Calculated properties

compound & symmetry & functional & result \\
\hline
TiMnCo & Imma & DFT (r2SCAN) & stiffness coefficient c$_{44}$ 102 GPa; stiffness coefficient c$_{55}$ 106 GPa; stiffness coefficient c$_{66}$ 75.2 GPa \\
triclinic KGdMo$_{2}$O$_{8}$ & - & DFT (r2SCAN) & stiffness coefficient c$_{45}$ -7.5 GPa; stiffness coefficient c$_{46}$ -2.2 GPa; stiffness coefficient c$_{56}$ 3.7 GPa \\
Cr$_{2}$RhIr & Cmmm & DFT (r2SCAN) & stiffness coefficient c$_{11}$ 392 GPa; stiffness coefficient c$_{12}$ 164 GPa; stiffness coefficient c$_{13}$ 60.6 GPa; stiffness coefficient c$_{22}$ 293 GPa; stiffness coefficient c$_{23}$ 168 GPa; stiffness coefficient c$_{33}$ 395 GPa \\
CaMgZnGa$_{2}$ & I-4m2 & DFT (r2SCAN) & stiffness coefficient c$_{11}$ 74.6 GPa; stiffness coefficient c$_{12}$ 41.2 GPa; stiffness coefficient c$_{13}$ 44.0 GPa; stiffness coefficient c$_{33}$ 93.2 GPa; stiffness coefficient c$_{44}$ 38.1 GPa; stiffness coefficient c$_{66}$ 35.4 GPa \\
Ca$_{2}$HfNbN$_{4}$ & P2/m & DFT (r2SCAN) & stiffness coefficient c$_{46}$ 11.4 GPa \\
SrP2O6 & P21/c & DFT (r2SCAN) & stiffness coefficient c$_{11}$ 120 GPa; stiffness coefficient c$_{12}$ 29.7 GPa; stiffness coefficient c$_{13}$ 24.0 GPa; stiffness coefficient c$_{22}$ 75.3 GPa; stiffness coefficient c$_{23}$ 41.2 GPa; stiffness coefficient c$_{33}$ 85.3 GPa \\
PrCoGe3 & I4mm & DFT (r2SCAN) & stiffness coefficient c$_{11}$ 189 GPa; stiffness coefficient c$_{12}$ 66.0 GPa; stiffness coefficient c$_{13}$ 62.8 GPa; stiffness coefficient c$_{33}$ 184 GPa; stiffness coefficient c$_{44}$ 51.8 GPa; stiffness coefficient c$_{66}$ 61.8 GPa \\
V$_{2}$W$_{3}$Mo$_{4}$ & P-3m1 & DFT (r2SCAN) & stiffness coefficient c$_{11}$ 429 GPa; stiffness coefficient c$_{12}$ 185 GPa; stiffness coefficient c$_{13}$ 208 GPa; stiffness coefficient c$_{33}$ 397 GPa; stiffness coefficient c$_{44}$ 141 GPa; stiffness coefficient c$_{14}$ -26.4 GPa \\
Sr$_{2}$Mn$_{2}$SnO$_{8}$ & C2/m & r²SCAN+U & stiffness coefficient c$_{44}$ 65.4 GPa; stiffness coefficient c$_{55}$ 73.7 GPa; stiffness coefficient c$_{66}$ 19.4 GPa; stiffness coefficient c$_{15}$ -2.7 GPa; stiffness coefficient c$_{25}$ 3.4 GPa; stiffness coefficient c$_{35}$ -6.0 GPa \\
Ba$_{2}$NdMoO$_{6}$ & P-1 & r²SCAN+U & stiffness coefficient c$_{24}$ -11.6 GPa; stiffness coefficient c$_{25}$ 2.9 GPa; stiffness coefficient c$_{26}$ -25.6 GPa; stiffness coefficient c$_{34}$ -2.1 GPa; stiffness coefficient c$_{35}$ -6.5 GPa; stiffness coefficient c$_{36}$ 40.2 GPa \\
Si$_{2}$C$_{2}$H$_{3}$Cl$_{5}$ & P-1 & r²SCAN+rVV10 & stiffness coefficient c$_{24}$ 3.5 GPa; stiffness coefficient c$_{25}$ -3.5 GPa; stiffness coefficient c$_{26}$ -1.3 GPa; stiffness coefficient c$_{34}$ 2.0 GPa; stiffness coefficient c$_{35}$ -0.5 GPa; stiffness coefficient c$_{36}$ -1.2 GPa \\
MgNiRuIn & F-43m & DFT (r2SCAN) & stiffness coefficient c$_{11}$ 203 GPa; stiffness coefficient c$_{12}$ 111 GPa; stiffness coefficient c$_{44}$ 95.7 GPa \\
SrZn$_{2}$InGa & Imm2 & DFT (r2SCAN) & stiffness coefficient c$_{44}$ 39.4 GPa; stiffness coefficient c$_{55}$ 40.6 GPa; stiffness coefficient c$_{66}$ 29.6 GPa \\
BaAg(CO$_{3}$)$_{2}$ & C2/c & DFT (r2SCAN) & stiffness coefficient c$_{11}$ 130 GPa; stiffness coefficient c$_{12}$ 59.9 GPa; stiffness coefficient c$_{13}$ 41.7 GPa; stiffness coefficient c$_{22}$ 101 GPa; stiffness coefficient c$_{23}$ 40.8 GPa; stiffness coefficient c$_{33}$ 59.6 GPa \\
MgPdZn$_{3}$ & P2$_{1}$/m & DFT (r2SCAN) & stiffness coefficient c$_{44}$ 30.9 GPa; stiffness coefficient c$_{55}$ 37.1 GPa; stiffness coefficient c$_{66}$ 42.3 GPa; stiffness coefficient c$_{15}$ -1.3 GPa; stiffness coefficient c$_{25}$ -10.3 GPa; stiffness coefficient c$_{35}$ 13.4 GPa \\
W(PO$_{4}$)$_{2}$ & P-3m1 & r²SCAN+rVV10 & stiffness coefficient c$_{11}$ 295 GPa; stiffness coefficient c$_{12}$ 98.2 GPa; stiffness coefficient c$_{13}$ 44.3 GPa; stiffness coefficient c$_{33}$ 67.8 GPa; stiffness coefficient c$_{44}$ 62.1 GPa; stiffness coefficient c$_{14}$ -16.0 GPa \\